Computed values

* NbAsTe (C2/m): HSE06 hybrid DFT theoretical band gap 0.0 eV
* LuV0.25Ni0.75O3 (#62), statistically disordered mixed crystal: HSE06 hybrid DFT theoretical band gap 1.1 eV
* Sr3CdIn2 (#123): HSE06 hybrid DFT theoretical band gap 0.0 eV
* MgMn5Cl12 (#12): HSE06 hybrid DFT theoretical band gap 4.6 eV